Computed values

Calculations on Sr2Cu (space group No. 140) with SCAN yield a unit cell volume (12 atoms) of 420.1 Å³. Calculations on BaPdSiGe2 (space group No. 107) with DFT-r2SCAN yield a unit cell volume of 210.8 Å³ and a number of formula units Z of 2. With DFT-r2SCAN, we obtain for lutetium orthoaluminate (space group No. 8) a unit cell volume (20 atoms) of 238.2 Å³ and a volume per atom of 11.91 Å³. Calculations on Gd5N (space group No. 166) with r2SCAN+rVV10 yield a unit cell volume (hexagonal axes) of 502.0 Å³, a number of formula units Z of 3 and a volume per atom of 27.89 Å³. With DFT-PBE, we obtain for IrCo3 (space group No. 166) a unit cell volume (hexagonal axes, 12 atoms) of 145.9 Å³. With LAK, we obtain for CsTa3O6(SeO3)2 (space group No. 164) a unit cell volume of 284.6 Å³ and a number of formula units Z of 1. With DFT-PBEsol, we obtain for MgHfAsP (space group P2/m) a unit cell volume (Z = 2) of 153.4 Å³. With DFT-HSE06, we obtain for La2Sc2AlN5 (space group No. 160) a unit cell volume (hexagonal axes, 30 atoms) of 398.2 Å³. Calculations on trizinc diantimonide (space group No. 224) with PET-OMAD-S (machine-learned potential) yield a unit cell volume of 245.1 Å³, a number of atoms in the cell of 10 and a volume per atom of 24.51 Å³. Calculations on GaGeF7 (space group No. 74) with r2SCAN+rVV10 yield a unit cell volume of 451.4 Å³ and a number of formula units Z of 4. With PET-OMat-S (machine-learned potential), we obtain for gadolinium sesquioxide (space group No. 167) a unit cell volume (hexagonal axes) of 466.7 Å³ and a number of formula units Z of 6. Calculations on Zr7SnO16 (space group No. 2) with DFT-r2SCAN yield a unit cell volume (Z = 2) of 566.4 Å³ and a volume per atom of 11.80 Å³. With r2SCAN+U, we obtain for LiNi2Fe3O4(BO3)2 (space group No. 55) a unit cell volume (36 atoms) of 340.9 Å³. Calculations on CsCl-type LuPd (space group Pm-3m) with DFT-PBEsol yield a unit cell volume (Z = 1) of 38.92 Å³ and a volume per atom of 19.46 Å³. With DFT-HSE06, we obtain for La3Pb4 (space group Immm) a unit cell volume (14 atoms) of 474.5 Å³. Calculations on Ru2AlP (space group P21) with DFT-r2SCAN yield a unit cell volume of 107.5 Å³ and a number of formula units Z of 2. Calculations on NaBiZr2O6 (space group No. 123) with MACE-MPA-0+D3(BJ) (machine-learned potential) yield a unit cell volume of 142.1 Å³ and a number of atoms in the cell of 10. Calculations on Bi2SnS4 (space group No. 62) with DFT-r2SCAN yield a unit cell volume of 756.0 Å³ and a number of atoms in the cell of 28. Calculations on Sc3S4 (space group No. 12) with DFT-r2SCAN yield a unit cell volume (14 atoms) of 287.8 Å³. Calculations on RbDyCdBr6 (space group No. 163) with r2SCAN+rVV10 yield a unit cell volume (18 atoms) of 651.2 Å³ and a volume per atom of 36.18 Å³. With rev-vdW-DF2, we obtain for C4H2S4 (space group No. 1) a unit cell volume (10 atoms) of 152.2 Å³. With SevenNet-0 (machine-learned potential), we obtain for YLaSi2O7 (space group No. 5) a unit cell volume (Z = 2) of 310.6 Å³ and a volume per atom of 14.12 Å³. Calculations on KAgBi (space group P-6m2) with DFT-r2SCAN yield a unit cell volume (Z = 1) of 87.66 Å³ and a volume per atom of 29.22 Å³. With DFT-r2SCAN, we obtain for Au2TiAl (space group No. 59) a unit cell volume (Z = 2) of 131.8 Å³ and a volume per atom of 16.47 Å³. Calculations on ZrNbRu2Si2 (space group No. 6) with PET-OMAD-S (machine-learned potential) yield a unit cell volume (Z = 3) of 270.3 Å³. Calculations on iridium(IV) fluoride (space group No. 43) with DFT-r2SCAN yield a unit cell volume (Z = 8) of 512.8 Å³ and a volume per atom of 12.82 Å³. Calculations on NbCo3 (space group P63mc) with vdW-DF3-opt2 yield a unit cell volume of 289.4 Å³ and a number of atoms in the cell of 24. With r2SCAN+D4, we obtain for Sc4Se3SCl4 (space group P3m1) a unit cell volume (Z = 1) of 296.9 Å³ and a volume per atom of 24.74 Å³. Calculations on MnFe6 (space group No. 12) with PET-OMat-S (machine-learned potential) yield a unit cell volume (Z = 2) of 158.3 Å³ and a volume per atom of 11.30 Å³. With DFT-PBEsol, we obtain for Cd4HfSn3O12 (space group No. 2) a unit cell volume of 244.3 Å³ and a number of atoms in the cell of 20. Calculations on YCu2 (space group Imma) with DFT-r2SCAN yield a unit cell volume (12 atoms) of 211.6 Å³. Calculations on hcp nickel with DFT-r2SCAN yield a unit cell volume (2 atoms) of 21.10 Å³ and a volume per atom of 10.55 Å³.